Crystal, Functional, Remark, Interfacial work of separation [J/m²]
Ti5Se4(110) [I4/m]/calcium oxide (100) [Fm-3m] interface, r2SCAN+rVV10, this method failed a lab check: work of separation, 0.894